Computed values

| Compound | Symmetry | Functional | Volume of the conventional unit cell [Å³] | Number of atoms in the cell | Volume per atom [Å³] |
|---|---|---|---|---|---|
| AuGaTe2 | P3m1 | DFT-LDA | 117.1 | 4 | 29.26 |